First-principles data

We ran r2SCAN on a random solid solution of (NbxCr1−x)2AlC (x = 0.25) (P63/mmc) and found that its mean abs. μ_spin in Cr spheres is 1.49 μB and its mean abs. μ_spin in C spheres is 0.07 μB.